DFT results

Na5CaH7 in Cmcm, No. 63; r2SCAN meta-GGA; E_above_hull 31 meV/atom; cohesive energy 2.18 eV atom⁻¹; crystal density 1.52 g/cm³
FeCu2Al4 in I4/mmm, No. 139; PET-OMat-S (machine-learned potential); lowest q = 0 optical phonon frequency ν_opt (minus sign if imaginary) 111.2 1/cm
amorphous La2Hf2O7, interstitial Li; HSE06 hybrid DFT (remark: this method failed its lab check; a learned potential made the glass; the carrier often lies away from the defect); standard deviation of the thermodynamic transition level ε(+1/0) with respect to the VBM, over sites 0.26 eV
PdCrF6 in P-1, No. 2; r2SCAN+U; theoretical E_gap 0.79 eV
LaBN2 in P-1, No. 2, at 600 K; r2SCAN meta-GGA; frequency below which phonons contribute 50% of κL in 100 nm grains 68 1/cm; frequency below which phonons contribute 90% of κL in 100 nm grains 284 1/cm
Hf2PdAl2 in P4/mbm; r2SCAN meta-GGA; principal EFG component Vzz at the Hf site -17.3 ×10²¹ V/m²; quadrupole asymmetry parameter for hafnium 0.09; magnitude of the Hf quadrupole coupling constant 1413 MHz; highest-frequency Hf NQR line 303 MHz; principal EFG component Vzz at the Pd site -5.07 ×10²¹ V/m²; quadrupole asymmetry parameter for palladium 0.00
indium gallium zinc oxide (ZnInGaO4) in R3m, No. 160; r2SCAN, Reuss's bound at 300 K; Reuss bulk modulus KR at 300 K (r2SCAN) 174.3 GPa
La3RhSe2 in I4/mmm, No. 139; r2SCAN+rVV10; ε2 at 0.5 eV excluding the intraband (Drude) term 22; ε2 at 0.75 eV excluding the intraband (Drude) term 13; ε2 at 1 eV excluding the intraband (Drude) term 7.6; ε2 at 1.25 eV excluding the intraband (Drude) term 2.9; ε2 at 1.5 eV excluding the intraband (Drude) term 5.4; ε2 at 2 eV excluding the intraband (Drude) term 4.4
Sr4FeMoO8 in C2/m, No. 12; r2SCAN+U; bulk modulus 133 GPa
PdGaO2 in R-3m, No. 166; r2SCAN meta-GGA; optical transmission window width above the lowest-energy plasmon 0.27 eV; width of the energy window where the principal components of Re ε differ in sign 0.87 eV; chroma √(a*² + b*²) 6; perceptual lightness L* 62; a* (CIE 1976 L*a*b*) 3; CIE b* -5
TiPt2S2Se4 in C2/m, No. 12, on the lattice of HfPt2S2Se4; HSE06+D3(BJ); lowest q = 0 optical phonon frequency ν_opt (minus sign if imaginary) -106.7 1/cm
FeNi4Pt in Cmmm; r2SCAN meta-GGA; theoretical energy gap including spin-orbit interaction 0.00 eV
Au14SbAs in Amm2, No. 38; r2SCAN meta-GGA; Au 5d PDOS at EF (states/eV/Au atom) 0.076; Sb 5s PDOS at EF (states/eV/Sb atom) 0.070; Sb 5p PDOS at EF (states/eV/Sb atom) 0.37; As 4s PDOS at EF (states/eV/As atom) 0.031; As 4p PDOS at EF (states/eV/As atom) 0.49
KMg(NH)(NH2) in Pnma, No. 62; GW (G0W0 from r2SCAN); theoretical E_gap 4.37 eV
FeZr2F11 in Ibam, No. 72; HSE06 hybrid DFT; highest Fe on-site moment magnitude within atom-centered spheres 4.10 μ_B; highest F on-site moment magnitude within atom-centered spheres 0.10 μ_B
SrCa12Mg6 in R-3, No. 148; r2SCAN meta-GGA; ΔEf 0.02 eV atom⁻¹